formula  space group  theory  remark  result
PuVCl5  #11  r²SCAN+U+rVV10  -  total magnetic moment 0.00 μB/formula unit
Cu2Mg2Se2S  #166  HSEsol  -  total spin moment 0.00 μB per formula unit
Sc6C3P  #11  DFT (r2SCAN)  -  magnetic moment 0.00 μB per formula unit
Ni2GaO4  #227  DFT (r2SCAN)  -  magnetic moment 3.00 μB per formula unit
BaSe  #63  r²SCAN+rVV10  -  magnetic moment 0.00 μB per formula unit
BaBr2Cl  #12  r²SCAN+rVV10  -  magnetic moment 0.00 μB/formula unit
Y3AsS2  #164  DFT (r2SCAN)  -  total magnetic moment 0.00 μB/formula unit
spinel MgSc2Se4  Fd-3m  r²SCAN+rVV10  -  net magnetic moment 0.00 μB/formula unit
Re2SSe2Te  #156  PBE+D3(BJ)  -  M_tot per f.u. 0.42 Bohr magnetons
CeN  Fm-3m  r²SCAN+D3  -  total magnetic moment 0.67 μB/formula unit
MnS2  R-3m  v2-sregTM  other calculations of this phase find no net moment  total spin moment per formula unit 3.00 μB
Mn3GaN  #221  DFT (PBE)  -  M_tot per f.u. 2.91 Bohr magnetons
Nb2O5  #42  DFT (r2SCAN)  -  total spin moment 0.00 μB per formula unit
LaGaO2  #129  DFT (r2SCAN)  -  total spin moment 0.00 μB/formula unit
NbMoIr2Si2  Pmc21  RPBE  -  magnetic moment 0.39 μB/formula unit
BaMo3O3N2  #115  DFT (r2SCAN)  -  magnetic moment 0.00 μB/formula unit
Fe2Co3Ni3  #115  DFT (PBE)  another spin order may be lower  magnetic moment 12.04 μB/formula unit
Mn2OSe  P-4m2  mBJ  -  net magnetic moment 0.00 μB/formula unit
VPt2Si3  #26  DFT (PBE)  -  net magnetic moment 0.00 μB per formula unit
TiFeAs  #129  r²SCAN+rVV10  -  net moment 0.00 μB/formula unit
RaMoF6  #166  DFT (PBEsol)  another spin order may be lower  total magnetic moment per formula unit 2.0 μB
InGaN2  #156  hybrid DFT (HSE06)  -  net magnetic moment 0.00 μB per formula unit
Ge2Se3  P21/c  r²SCAN+rVV10  -  total magnetic moment 0.00 μB/formula unit
NaLa3Te4  #139  r²SCAN+rVV10  -  M_tot 0.00 μB per formula unit